Within HSE06, ordered Ag₃Ta₀.₅Nb₀.₅S₄ (P4̄m2, No. 115) is found to have a calculated E_g of 2.61 eV.
Within HSE06, Ca₂Al₂SiO₇ (P2₁, No. 4) is found to have a calculated E_g of 6.12 eV. As measured, Ca2Al2SiO7 (tetragonal, P-421m) has an optical gap of 5.74 eV (powder, host absorption edge, undoped, diffuse reflectance).
Within HSE06, the (100) surface of SrRuSn3 (I4mm) (7.2 Å film) is found to have a calculated E_g of 0.00 eV.
Within HSEsol+SOC, the (010) surface of Pb3Zn2S5 (C2/m) (6.1 Å film) is found to have a calculated E_g of 1.16 eV.